RhSbSe (P213) by r2SCAN meta-GGA -> lattice thermal conductivity κa at 300 K from r2SCAN BTE calculations 16.13 W/mK, lattice contribution to the thermal conductivity along b at 300 K (Boltzmann transport, r2SCAN meta-GGA) 16.13 W/mK, c-axis lattice thermal conductivity at 300 K from the Boltzmann transport equation with r2SCAN 16.13 W/mK, Λ50 at 300 K (phonon BTE, r2SCAN) 87.4 nm, isotope-pure κph at T = 300 K, averaged over directions (BTE, r2SCAN) 16.98 W/mK, relative weight of four-phonon processes in the scattering of heat-conducting phonons at 300 K (r2SCAN Boltzmann transport) 3.8 %
monoclinic La2Be2SiO7 (C2/c) by r2SCAN meta-GGA -> lattice thermal conductivity κa at 300 K from r2SCAN BTE calculations 6.47 W/mK, lattice contribution to the thermal conductivity along b at 300 K (Boltzmann transport, r2SCAN meta-GGA) 6.22 W/mK, c-axis lattice thermal conductivity at 300 K from the Boltzmann transport equation with r2SCAN 6.93 W/mK, Λ50 at 300 K (phonon BTE, r2SCAN) 49.5 nm, isotope-pure κph at T = 300 K, averaged over directions (BTE, r2SCAN) 6.61 W/mK, relative weight of four-phonon processes in the scattering of heat-conducting phonons at 300 K (r2SCAN Boltzmann transport) 6.7 %
monoclinic CsAgIn2Te4 (C2/c) by r2SCAN meta-GGA -> lattice thermal conductivity κa at 300 K from r2SCAN BTE calculations 0.41 W/mK, lattice contribution to the thermal conductivity along b at 300 K (Boltzmann transport, r2SCAN meta-GGA) 0.37 W/mK, c-axis lattice thermal conductivity at 300 K from the Boltzmann transport equation with r2SCAN 0.22 W/mK, Λ50 at 300 K (phonon BTE, r2SCAN) 21.9 nm, isotope-pure κph at T = 300 K, averaged over directions (BTE, r2SCAN) 0.33 W/mK, relative weight of four-phonon processes in the scattering of heat-conducting phonons at 300 K (r2SCAN Boltzmann transport) 20.1 %
triclinic ReTe2 (P-1) by r2SCAN+rVV10 -> lattice thermal conductivity κa at 300 K from r2SCAN BTE calculations 22.65 W/mK, lattice contribution to the thermal conductivity along b at 300 K (Boltzmann transport, r2SCAN meta-GGA) 20.57 W/mK, c-axis lattice thermal conductivity at 300 K from the Boltzmann transport equation with r2SCAN 3.90 W/mK, Λ50 at 300 K (phonon BTE, r2SCAN) 128.9 nm, isotope-pure κph at T = 300 K, averaged over directions (BTE, r2SCAN) 15.59 W/mK, relative weight of four-phonon processes in the scattering of heat-conducting phonons at 300 K (r2SCAN Boltzmann transport) 1.6 %